MgCd2(O2)3 (#12) was studied in r²SCANh, where its net spin moment equals 0.00 Bohr magnetons per atom.
Within r²SCAN+rVV10, Cr5O9Cl6 (#6) is found to have a net spin moment of 0.00 Bohr magnetons per atom.
Ba4O3Cl2 (#189) was studied in r²SCAN+rVV10, where its net spin moment equals 0.00 Bohr magnetons per atom.
Within r²SCAN+rVV10, MnUO4 (Imma) is found to have a net spin moment of 0.83 Bohr magnetons per atom.
Within r²SCAN+rVV10, cubic antiperovskite Na3OI is found to have a net spin moment of 0.00 Bohr magnetons per atom.
TlBaI3 (#129) was studied in r²SCAN+rVV10, where its net spin moment equals 0.00 Bohr magnetons per atom.
LaYAl2O6 (#31) was studied in DFT (r2SCAN), where its net spin moment equals 0.00 Bohr magnetons per atom.
Li6Zr4S11 (C2/m) was studied in DFT (r2SCAN), where its net spin moment equals 0.00 Bohr magnetons per atom.
Within DFT (r2SCAN), GdLuO3 (#62) is found to have a net spin moment of 0.00 Bohr magnetons per atom.
LiNiN (#123) was studied in r²SCAN+rVV10, where its net spin moment equals 0.00 Bohr magnetons per atom.
Within DFT (r2SCAN), LiPS4 (#12) is found to have a net spin moment of 0.00 Bohr magnetons per atom.
Within DFT (r2SCAN), Fe3Co4Ga (#123) is found to have a net spin moment of 1.87 Bohr magnetons per atom.
KNaBe2F6 (#1) was studied in r²SCAN+rVV10, where its net spin moment equals 0.00 Bohr magnetons per atom.
Rb3PO2S2 (Pnma) was studied in r²SCAN+rVV10, where its net spin moment equals 0.00 Bohr magnetons per atom.
PtSiS (Pca21) was studied in hybrid DFT (HSE06), where its net spin moment equals 0.00 Bohr magnetons per atom.
LiAgBr2 (#122) was studied in r²SCAN+rVV10, where its net spin moment equals 0.00 Bohr magnetons per atom.